| Formula | Space group | Case | Theory | Remark | Result |
|---|---|---|---|---|---|
| actinium(III) iodide | P21/m | (100)-oriented surface | r2SCAN+rVV10 | - | surface ionization energy 6.65 eV |
| Bi2K8Po | Immm | - | r2SCAN+rVV10 | - | electrons per atom (filled shells, Po 6p) 5.3; band centre from the valence band top (filled shells, Po 6p) -1.96 eV |
| K3Ge(OH)S3·H2O | P-1 | vacancy on the K sublattice, Wyckoff 2i, x = 0.25, y = 0.74, z = 0.44, at equilibrium with the decomposition phases | r2SCAN with HSE06 band edges | further charges may be stable | formation energy with Fermi level in mid gap 0.37 eV |
| ordered Cd0.8Mg0.2Se0.8Te0.2 | Imm2 | - | PBEsol | - | lowest optical phonon at the zone centre (negative if imaginary) 30.61 cm⁻¹ |
| Ag2Si2Sm | I4/mmm | - | r2SCAN | - | nearest neighbours (Si–Si) 2.30 Å; nearest neighbours (Ag–Si) 2.59 Å; nearest neighbours (Sm–Si) 3.18 Å |
| Br6MgRbSb | P312 | - | PET-OMat-S (machine-learned potential) | - | volume 38.6 Å³ per atom |
| LiBaAs | P-6m2 | C on As's site | HSE06 | - | transition level above valence band (0/-1) 0.87 eV; transition level below conduction band (0/-1) 0.36 eV |
| MgInGa4S8 | F-43m | -2% uniaxial strain along [111] | r2SCAN | - | lowest optical phonon at the zone centre (negative if imaginary) 68.68 cm⁻¹ |